Simulation summary

## As2Au2Cs3K (Pm)
r2SCAN+rVV10 results
arsenic 4s occupation number per atom: 1.8
occupied As 4s band centre relative to the VBM: -10.06 eV
arsenic 4p occupation number per atom: 4.4
occupied As 4p band centre relative to the VBM: -1.66 eV